{"compound": "Ba2RhCuSb2", "space_group": "P-6m2", "method": "r2SCAN+rVV10", "permittivity at 633 nm (ε1)": 3.9, "permittivity at 633 nm (ε2)": 8.3}
{"compound": "Au15AgMg4", "space_group": "P4/mmm, #123", "method": "r2SCAN", "permittivity at 633 nm (ε1)": -12, "permittivity at 633 nm (ε2)": 5.7}
{"compound": "IrRhW2", "space_group": "Pmmm, #47", "method": "r2SCAN", "permittivity at 633 nm (ε1)": 7.5, "permittivity at 633 nm (ε2)": 35}
{"compound": "ErAuAl", "space_group": "Pnma", "method": "r2SCAN", "permittivity at 633 nm (ε1)": -2.6, "permittivity at 633 nm (ε2)": 19}
{"compound": "TlPt5As", "space_group": "P4/mmm, #123", "method": "r2SCAN", "permittivity at 633 nm (ε1)": -2.1, "permittivity at 633 nm (ε2)": 35}
{"compound": "Zn2Zr3La2", "space_group": "R3m, #160", "method": "r2SCAN", "permittivity at 633 nm (ε1)": -2.9, "permittivity at 633 nm (ε2)": 26}
{"compound": "LaPtCuGe2", "space_group": "P4/nmm", "method": "r2SCAN", "permittivity at 633 nm (ε1)": 1.2, "permittivity at 633 nm (ε2)": 14}
{"compound": "Ga2Ca2SrSi2", "space_group": "Immm, #71", "method": "r2SCAN", "permittivity at 633 nm (ε1)": 13, "permittivity at 633 nm (ε2)": 12}
{"compound": "Co3Mg2P", "space_group": "P63/mmc, #194", "method": "r2SCAN", "permittivity at 633 nm (ε1)": 1.7, "permittivity at 633 nm (ε2)": 20}
{"compound": "Sn12MgLa4", "space_group": "Im-3m, #229", "method": "r2SCAN", "permittivity at 633 nm (ε1)": -12, "permittivity at 633 nm (ε2)": 21}
{"compound": "Ag2ZrAl", "space_group": "Fm-3m", "method": "r2SCAN", "permittivity at 633 nm (ε1)": 0.42, "permittivity at 633 nm (ε2)": 14}
{"compound": "Ag6ScCa5", "space_group": "Cmmm, #65", "method": "r2SCAN", "permittivity at 633 nm (ε1)": -8.4, "permittivity at 633 nm (ε2)": 9.8}